DFT results

Ga27As26N (P1), As vacancy, site 1a at 0.87 0.5 0.22, in the growth that favours it most; r2SCAN with HSE06 band edges; defect formation energy of the +3 charge state for E_F at the valence band edge 2.11 eV; defect formation energy of the +2 charge state for E_F at the valence band edge 2.21 eV; defect formation energy of the +1 charge state for E_F at the valence band edge 1.97 eV; defect formation energy of the 0 charge state for E_F at the valence band edge 2.69 eV; defect formation energy of the -1 charge state for E_F at the valence band edge 3.18 eV; defect formation energy of the -2 charge state for E_F at the valence band edge 4.37 eV
ScTe2 (Immm), uniaxially strained by +1.5% along [010]; DFT (PBEsol); DOS near E_F (about ±0.2 eV) 0.369 states/eV per atom; uniaxial tensile stress (negative in compression) 1.903 GPa
C15 TiCr2, uniaxially strained by +1% along [111]; DFT (r2SCAN); softest optical mode frequency at q = 0 (negative if unstable) 234.0 cm-1
PtSeS (P3m1), at 600 K; r2SCAN+rVV10; cubic anharmonic force as a percentage of the harmonic force at classical thermal displacements 19; % of heat-carrying phonon scattering from 4ph processes 7; Wigner coherence term as a percentage of total κ_L 0.00
Tl3Pb2NpTe6 (C2/m); r2SCAN+rVV10; mean net atomic charge of Tl from Bader analysis 0.47 e; mean net atomic charge of Pb from Bader analysis 0.75 e; mean net atomic charge of Np from Bader analysis 1.65 e; mean net atomic charge of Te from Bader analysis -0.76 e
BaGa2SiS6 (P1), at a temperature of 300 K; DFT (r2SCAN); phonon thermal conductivity in the a direction inside one 100 nm grain 0.82 W/(m K); phonon thermal conductivity in the b direction inside one 100 nm grain 0.91 W/(m K); intragrain lattice thermal conductivity along c for a grain size of 100 nm 0.83 W/(m K)
CsRbGeTe3 (C2/m); r2SCAN+rVV10; mean net atomic charge of Cs from Bader analysis 0.78 e; mean net atomic charge of Rb from Bader analysis 0.80 e; mean net atomic charge of Ge from Bader analysis 0.48 e; mean net atomic charge of Te from Bader analysis -0.69 e
B2NP (P-4m2), (110)-plane biaxial strain: -3%; DFT (r2SCAN); softest optical mode frequency at q = 0 (negative if unstable) 270.7 cm-1
ScPd4Zn3 (R-3m); DFT (r2SCAN) (remark: elastically unstable); stiffness matrix element C11 211 GPa; stiffness matrix element C12 127 GPa; stiffness matrix element C13 97.8 GPa; stiffness matrix element C33 244 GPa; stiffness matrix element C44 14.4 GPa; stiffness matrix element C14 -34.2 GPa
Sc3Zr2N4 (R-3m); SevenNet-l3i5 (machine-learned potential) (remark: without LO-TO splitting); maximum zone-center phonon frequency (no LO-TO splitting) 509 cm-1
Cu2Sn (Fm-3m); PET-OMat-S (machine-learned potential); formation energy per atom 0.23 eV/atom
LiSrEuPoO6 (Pc); DFT (r2SCAN); energy above the hull (EAH) 48 meV/atom; cohesive energy of the solid 4.59 eV/atom; theoretical density 6.92 g/cm³; SOC-corrected formation energy -2.050 eV/atom
Ba6SbTe2I3 (C2/m); r2SCAN+rVV10; electric field gradient V_zz at Sb 3.10 ×10²¹ V/m²; asymmetry parameter of the electric field gradient at Sb 0.07; magnitude of the Sb quadrupole coupling constant 40.7 MHz; maximum antimony nuclear quadrupole resonance (NQR) frequency 12.2 MHz; electric field gradient V_zz at Te 3.29 ×10²¹ V/m²; asymmetry parameter of the electric field gradient at Te 0.01
RbBeCrTe3 (Cmcm); r2SCAN+rVV10; m(Cr) 3.24 Bohr magnetons
hafnon (hafnium silicate), (1 0 0) facet; DFT (r2SCAN); ΔE_ads of undissociated H2 at the r²SCAN level -0.15 eV
GdY15O24 (C2); r2SCAN and HSE06; largest ω_LO among the polar modes 630 cm-1